DFT results

When Cu2NaFr2Cl6 [C2/m] is calculated with r2SCAN+rVV10, the energy above the hull (EAH) is 27 meV per atom, the N(E_F) is 0.58 per eV per atom, the band-structure Sommerfeld coefficient γ_band is 15.1 mJ/(mol K²), the mass density is 4.29 g/cm^3 and the formation energy with SOC is -1.560 eV per atom.
We ran PBEsol+DMFT on the (001) surface of LaPdIn2 [Cmcm] (7.5 Å film) and found that its electronic specific-heat coefficient γ is 7.880 mJ/(mol K²).
When GaInZrSc [P4mm] is calculated with r²SCAN, the energy above the hull (EAH) is 93 meV per atom, the cohesive energy E_c is 4.29 eV per atom, the N(E_F) is 0.70 per eV per atom, the band-structure Sommerfeld coefficient γ_band is 6.56 mJ/(mol K²) and the mass density is 6.56 g/cm^3.
We ran PBEsol+DMFT on Y6FeBi2 [P-62m] and found that its electronic specific-heat coefficient γ is 26.991 mJ/(mol K²).
When SnPd5Ti6 [Cmmm] is calculated with r²SCAN, the energy above the hull (EAH) is 38 meV per atom, the cohesive energy E_c is 4.83 eV per atom, the N(E_F) is 0.86 per eV per atom, the band-structure Sommerfeld coefficient γ_band is 24.5 mJ/(mol K²), the mass density is 8.09 g/cm^3 and the formation energy with SOC is -0.510 eV per atom.
When uranium arsenide (UAs) [R-3m] is calculated with r²SCAN, the energy above the hull (EAH) is 0.0 meV per atom, the cohesive energy E_c is 5.37 eV per atom, the N(E_F) is 0.57 per eV per atom, the band-structure Sommerfeld coefficient γ_band is 2.70 mJ/(mol K²), the mass density is 10.12 g/cm^3 and the formation energy with SOC is -1.196 eV per atom. Measurements on UAs (Fm-3m) find a cohesive energy of 1046 kJ/mol (heats of formation), a Sommerfeld coefficient of 53.2 mJ/(mol K²) and a formation enthalpy of -234.3 kJ/mol (298 K). Measurements on UAs (NaCl type, Fm-3m) find a density of 10.81 g/cm³.
When PbGd4Se3 [I4/mmm] is calculated with r2SCAN+rVV10, quasi-harmonic to first order, at constant pressure, with the electrons' part, if any, the constant-pressure heat capacity C_p at 300 K computed with the r2SCAN functional is 200.0 J/(mol K).
When rock-salt yttrium nitride (YN) [Fm-3m] is calculated with self-consistent phonons (a learned potential corrected by r2SCAN, on DFT's structure as the potential relaxed it when warm), the vibrational entropy at 600 K from SCPH with an r2SCAN-corrected machine-learning potential is 73.0 J/(mol K), the F_vib(600 K, SCPH, r2SCAN-corrected MLIP) is -65.5 meV per atom, the SCPH atomic volume at 600 K using an r2SCAN-corrected potential is 14.91 Å³/atom and the anharmonicity measure σ at 600 K from SCPH with an r2SCAN-corrected potential is 0.23.
When PaCrLi2Se4 [P2/m] is calculated with r²SCAN, the energy above the hull (EAH) is 36 meV per atom, the cohesive energy E_c is 4.21 eV per atom, the N(E_F) is 0.26 per eV per atom, the band-structure Sommerfeld coefficient γ_band is 4.96 mJ/(mol K²), the mass density is 5.85 g/cm^3 and the formation energy with SOC is -1.325 eV per atom.
When AuPdTi2 [P4/mmm] is calculated with r²SCAN, the energy above the hull (EAH) is 45 meV per atom, the cohesive energy E_c is 4.71 eV per atom, the N(E_F) is 0.78 per eV per atom, the band-structure Sommerfeld coefficient γ_band is 7.40 mJ/(mol K²), the mass density is 10.31 g/cm^3 and the formation energy with SOC is -0.517 eV per atom.
When AgGa2Al2 [R-3m] is calculated with r²SCAN, the energy above the hull (EAH) is 101 meV per atom, the cohesive energy E_c is 3.06 eV per atom, the N(E_F) is 0.35 per eV per atom, the band-structure Sommerfeld coefficient γ_band is 4.15 mJ/(mol K²) and the mass density is 5.91 g/cm^3.
When CdIn4As4S [R3m] is calculated with r2SCAN+rVV10, the C_V at 50 K is 92 J/(mol K), the C_V at 100 K is 167 J/(mol K), the C_V at 200 K is 222 J/(mol K), the C_V at 298 K is 236 J/(mol K), the C_V at 600 K is 246 J/(mol K) and the C_V at 1000 K is 248 J/(mol K).
We ran PBEsol+DMFT on Mo2Al3 [I4/mmm] (+2.4% biaxial strain in the (001) plane) and found that its electronic specific-heat coefficient γ is 6.650 mJ/(mol K²).
We ran PBEsol+DMFT on Al2Ru [Cmcm] and found that its electronic specific-heat coefficient γ is 2.406 mJ/(mol K²).
We ran r²SCAN on AlRhNiY2 [Imm2] and found that its energy above the hull (EAH) is 5 meV per atom, its cohesive energy E_c is 5.11 eV per atom, its N(E_F) is 0.76 per eV per atom, its band-structure Sommerfeld coefficient γ_band is 9.00 mJ/(mol K²) and its mass density is 6.28 g/cm^3.
When Ag2YLa3 [Pmc2_1] is calculated with r²SCAN, the energy above the hull (EAH) is 19 meV per atom, the cohesive energy E_c is 3.79 eV per atom, the N(E_F) is 0.97 per eV per atom, the band-structure Sommerfeld coefficient γ_band is 13.80 mJ/(mol K²) and the mass density is 6.62 g/cm^3.
We ran r2SCAN, harmonic on In17Al18BP36 [Pm] (element: B) and found that its zero-point energy (r2SCAN) is 48.7 meV per atom, its vibrational contribution to the entropy at 298 K using the r²SCAN functional is 1829 J/(mol K), its B phonon band center from r2SCAN is 489 cm-1 and its boron mean force constant ⟨F⟩ calculated with r2SCAN is 160 N/m.
When VPtS3Te [P3m1] (on the lattice of SnPtS3Te) is calculated with PBEsol+DMFT, the electronic specific-heat coefficient γ is 55.830 mJ/(mol K²).
When Ni2HfB2 [C2/c] (double counting: fixed, bands: pbesol, kelvin: 600) is calculated with PBEsol+DMFT at 600 K with a fixed double counting, the minimum of the magnetic-ion character at the VBM and at the CBM (DMFT, 0 if gapless or if the gap is set by a wide band) is 0.00 % and the electronic heat capacity coefficient by DMFT is 7.55 mJ/(mol K²).
When CuMg2(PO4)2 [P-1] is calculated with r²SCAN, the C_V at 50 K is 22 J/(mol K), the C_V at 100 K is 75 J/(mol K), the C_V at 200 K is 159 J/(mol K), the C_V at 298 K is 211 J/(mol K), the C_V at 600 K is 281 J/(mol K) and the C_V at 1000 K is 307 J/(mol K).
When ScRuGa2 [P21/m] is calculated with r²SCAN, the energy above the hull (EAH) is 24 meV per atom, the cohesive energy E_c is 4.61 eV per atom, the N(E_F) is 0.42 per eV per atom, the band-structure Sommerfeld coefficient γ_band is 3.92 mJ/(mol K²) and the mass density is 7.24 g/cm^3.
When ReWNb2Te8 [Pmm2] is calculated with PBEsol+DMFT, the electronic specific-heat coefficient γ is 19.87 mJ/(mol K²).
When CrO5P [P4/n] is calculated with harmonic phonons (r2SCAN+rVV10, with PBEsol+U's Born charges), the r2SCAN first phonon gap ω_top/ω_bottom (no gap = 1) is 1.04, the zero-point energy (r2SCAN) is 95.9 meV per atom, the vibrational contribution to the entropy at 298 K using the r²SCAN functional is 100.8 J/(mol K) and the harmonic phonon specific heat C_ph at 298 K using the r2SCAN functional is 110.6 J/(mol K).
When marcasite-type rhodium pernitride (RhN2) is calculated with PBEsol+DMFT, the electronic specific-heat coefficient γ is 5.433 mJ/(mol K²).
We ran r2SCAN+U on NbTiSr2O6 [C2/m] and found that its energy above the hull (EAH) is 0.0 meV per atom, its N(E_F) is 0.23 per eV per atom, its band-structure Sommerfeld coefficient γ_band is 5.4 mJ/(mol K²) and its mass density is 5.46 g/cm^3.
When PrCoGa2 [Cmmm] is calculated with r2SCAN+DMFT at 600 K with a fixed double counting (remark: 4f levels left out), the minimum of the magnetic-ion character at the VBM and at the CBM (DMFT, 0 if gapless or if the gap is set by a wide band) is 0.00 % and the electronic heat capacity coefficient by DMFT is 10.0 mJ/(mol K²).
When a (111) thin film of RhIr3 (t ≈ 9 Å, outermost Rh atoms replaced with Co) is calculated with PBEsol+DMFT, the electronic specific-heat coefficient γ is 19.036 mJ/(mol K²).
When Si29.9Ca7.9O51N11.2 glass is calculated with r2SCAN+rVV10 (remark: a learned potential made the glass), the S_vib(300 K) is 1.77 k_B per atom and the zero-point vibrational energy is 98.2 meV per atom.
When paramontroseite VO2 [Pnma] (+2.4% biaxial strain in the (010) plane) is calculated with PBEsol+DMFT, the electronic specific-heat coefficient γ is 29.118 mJ/(mol K²).
When ZnNi2La [R-3m] is calculated with r²SCAN, the energy above the hull (EAH) is 0.0 meV per atom, the cohesive energy E_c is 4.03 eV per atom, the N(E_F) is 0.54 per eV per atom, the band-structure Sommerfeld coefficient γ_band is 5.12 mJ/(mol K²) and the mass density is 7.43 g/cm^3.
When Y8Pd2Ag [C2/m] is calculated with r²SCAN, the energy above the hull (EAH) is 52 meV per atom, the cohesive energy E_c is 4.36 eV per atom, the N(E_F) is 0.99 per eV per atom, the band-structure Sommerfeld coefficient γ_band is 25.7 mJ/(mol K²) and the mass density is 5.70 g/cm^3.
We ran r²SCAN on Cu2MnHfS4 [I-42m] and found that its lattice vibrational entropy at 50 K is 42.4 J/(mol K), its lattice vibrational entropy at 100 K is 102.4 J/(mol K), its lattice vibrational entropy at 200 K is 200.0 J/(mol K), its lattice vibrational entropy at 298 K is 269.6 J/(mol K), its lattice vibrational entropy at 600 K is 402.4 J/(mol K) and its lattice vibrational entropy at 1000 K is 502.4 J/(mol K).